Calculations on Al<sub>4</sub>Ba<sub>2</sub>Ge<sub>3</sub>Si (space group P-4m2) with DFT (r2SCAN) yield an electrons per atom (filled shells, Ba 5p) of 5.9, a band centre from the Fermi level (filled shells, Ba 5p) of -14.19 eV, an electrons per atom (filled shells, Al 3p) of 2.1, a band centre from the Fermi level (filled shells, Al 3p) of -4.48 eV, an electrons per atom (filled shells, Ge 4s) of 1.4 and a band centre from the Fermi level (filled shells, Ge 4s) of -9.02 eV.